DFT (r2SCAN) gives BaHf(BO3)2 in R-3c a STH binding energy of 0.72 eV and a depth of the hole polaron level of 1.98 eV.

r2SCAN+rVV10 gives Na15SrO(CN2)7(OH) in Cm a STH binding energy of 0.85 eV and a depth of the hole polaron level of 1.92 eV.

r2SCAN+rVV10 gives ZnSeO3 in Pnma a STH binding energy of 0.42 eV and a depth of the hole polaron level of 1.26 eV.